{"formula": "Te4Tl4Zr", "sg": "No. 12", "case": "point defect Sb_Te (next to 4 Tl and 2 Zr), 1 in every 12 substituted", "xc": "r²SCAN", "calculated largest energy gap near the Fermi level [eV]": 0.365, "calculated occupied-unoccupied gap [eV]": 0.000}
{"formula": "beta-sodium azide", "case": "point defect O_N (4-fold site), 1 in every 39 substituted", "xc": "B1WC", "remark": "doubtful: the cell's symmetry or starting geometry may have kept it from a lower structure", "calculated largest energy gap near the Fermi level [eV]": 3.462, "calculated occupied-unoccupied gap [eV]": 1.737}
{"formula": "In2SSe3Zn", "sg": "No. 1", "case": "point defect Br_Se (site 2 of 3), 1 in every 15 substituted", "xc": "GGA-PBEsol", "calculated largest energy gap near the Fermi level [eV]": 0.978, "calculated occupied-unoccupied gap [eV]": 0.000}
{"formula": "CsH6KSi", "sg": "No. 216", "case": "point defect H_i⁰, cell size N_atoms = 72", "xc": "DD-PBE0", "calculated largest energy gap near the Fermi level [eV]": 2.592, "calculated occupied-unoccupied gap [eV]": 1.837, "total spin magnetic moment of the cell [μB]": 1, "highest spin moment of any atom [μB]": 0.043}
{"formula": "AlB5N6", "sg": "C2", "case": "In substituting for B (site 2 of 3), 1 in 20", "xc": "LDA", "calculated largest energy gap near the Fermi level [eV]": 3.331, "calculated occupied-unoccupied gap [eV]": 3.331}
{"formula": "ordered Ga0.5Al0.5P0.75As0.25", "sg": "No. 6", "case": "point defect V_P⁰ (site 3 of 3), cell size N_atoms = 32", "xc": "TM", "calculated largest energy gap near the Fermi level [eV]": 0.623, "calculated occupied-unoccupied gap [eV]": 0.000}
{"formula": "stannite-type silver zinc tin sulfide", "case": "point defect Ru_Ag, 1 in every 10 substituted", "xc": "DD-r2SCANH", "remark": "doubtful", "calculated largest energy gap near the Fermi level [eV]": 0.712, "calculated occupied-unoccupied gap [eV]": 0.712}
{"formula": "Mg3Nb6O11", "sg": "No. 164", "case": "point defect Y_Mg (6-fold site), 1 in every 6 substituted", "xc": "r2SCAN+D3(BJ)-ATM", "calculated largest energy gap near the Fermi level [eV]": 0.453, "calculated occupied-unoccupied gap [eV]": 0.000}